{"formula": "VPuRbCl₆", "sg": "#163", "xc": "r²SCAN+U+rVV10", "density-of-states mass of conduction electrons [mₑ]": 15, "effective conduction band density of states (300 K) [cm^-3]": 1.4e+21, "gap to the next-higher conduction band in the same spin channel [eV]": 0.02, "hole DOS mass m_dh [mₑ]": 24, "hole effective density of states (Nv) at room temperature [cm^-3]": 2.9e+21, "valence-band separation E_v1 − E_v2 within the VBM spin channel [eV]": 0.16}
{"formula": "Al₁₄Ca₁₁O₃₂", "sg": "#5", "xc": "DFT-r2SCAN", "density-of-states mass of conduction electrons [mₑ]": 0.55, "effective conduction band density of states (300 K) [cm^-3]": 1e+19, "energy of the next conduction band above the lowest one [eV]": 1.19, "hole DOS mass m_dh [mₑ]": 23, "hole effective density of states (Nv) at room temperature [cm^-3]": 2.8e+21, "energy separation between the two highest valence bands [eV]": 0.00}